Simulation summary

When NpO2Br (space group P21/m) is calculated with r2SCAN+rVV10, the hole DOS mass m_dh is 12 m0, the valence band effective density of states N_v at 300 K is 1e+21 per cm³ and the separation of the two highest valence bands in the VBM spin channel is 0.00 eV.